non-crystalline Si25Al8.6Zr3.7O47N15.7 by r2SCAN+rVV10 (remark: a learned potential made the glass) → density 2.955 g/cm³, Young's modulus 122.877 GPa, mean coordination of the cations 4.266, mean bond length 1.766 Å, formation energy -2.530 eV/atom